BaMg2Ag3 (P4/mmm)
functional: PBEsol
cell volume (6 atoms): 129.6 Å³

Zn₃MgSi₂O₈ (Cm, monoclinic)
functional: HSE06
unit-cell volume: 248.9 Å³
number of atoms in the cell: 28
volume per atom: 8.889 Å³

BaSr₂P₂O₈ (R-3m, rhombohedral)
functional: HSE06
conventional cell volume (hexagonal axes, 39 atoms): 524.2 Å³
volume per atom: 13.44 Å³

Sn₂Lu₂O₇ (Fd-3m, cubic)
functional: r²SCAN
volume of the conventional unit cell (Z = 8): 1093 Å³
volume per atom: 12.42 Å³

cubic Laves phase Ir₂La
functional: optB88-vdW
cell volume V (Z = 8): 466.0 Å³

AlGa₂N₃ (P3m1, trigonal)
functional: CHGNet 0.3.0 (machine-learned potential)
unit cell volume: 68.02 Å³
number of atoms in the cell: 6
volume per atom: 11.34 Å³

AsS₂ (C2/m, monoclinic)
functional: r²SCAN+D3(BJ)
unit cell volume (12 atoms): 269.3 Å³
volume per atom: 22.44 Å³

PtCeCl₆ (C2/m, monoclinic)
functional: r²SCAN+rVV10
cell volume (16 atoms): 435.5 Å³

Ga₃Eu₂Ge (P-6m2, hexagonal)
functional: r²SCAN
unit cell volume (12 atoms): 281.9 Å³

VTa₂N₃ (P6₃/mmc, hexagonal)
functional: r²SCAN
cell volume: 121.0 Å³
number of atoms in the cell: 12

Co₈Mo (I4/mmm, tetragonal)
functional: PBEsol
cell volume: 193.2 Å³
number of formula units Z: 2

NiPtSi₄ (R-3m, rhombohedral)
functional: PET-OMat-S (machine-learned potential)
volume of the unit cell (hexagonal axes): 269.0 Å³
number of atoms in the cell: 18

BiSBr (Pmmn, orthorhombic)
functional: r²SCAN+rVV10
unit-cell volume: 166.9 Å³
number of atoms in the cell: 6

CuAu-ordered Ga2AsP (P-4m2)
functional: PBEsol
unit cell volume: 85.32 Å³
number of atoms in the cell: 4

RuMoTi₂ (Fm-3m, cubic)
functional: AM05
volume of the unit cell (16 atoms): 235.0 Å³

chalcopyrite-type CuPN₂
functional: r²SCAN
conventional cell volume: 152.6 Å³
number of atoms in the cell: 16

Bi6Cu3S10I (Pnma)
functional: r²SCANh
conventional cell volume (Z = 4): 1932 Å³

AgAu₃ (Pmm2, orthorhombic)
functional: SevenNet-l3i5 (machine-learned potential)
cell volume: 72.46 Å³
number of atoms in the cell: 4

HfFeMnSi₂ (I-4m2, tetragonal)
functional: HSE06
remark: doubtful: it relaxed to a cell whose proportions differ from the given one's by over 8%
unit cell volume: 148.3 Å³
number of formula units Z: 2
volume per atom: 14.83 Å³

Ru4N3 (I4/mmm)
functional: PBEsol
cell volume V (14 atoms): 144.6 Å³
volume per atom: 10.33 Å³

Mg₂GeSiO₆ (P2₁/c, monoclinic)
functional: HSE06
volume of the conventional unit cell: 171.9 Å³
number of formula units Z: 2

NiPt₂Fe (Cmmm, orthorhombic)
functional: r²SCAN
cell volume V (Z = 2): 108.2 Å³

Ta₂TiB₄ (Immm, orthorhombic)
functional: r²SCAN
cell volume: 141.3 Å³
number of atoms in the cell: 14

LaBiAl2O6 (P4/mmm)
functional: AM05
unit cell volume: 107.1 Å³
number of atoms in the cell: 10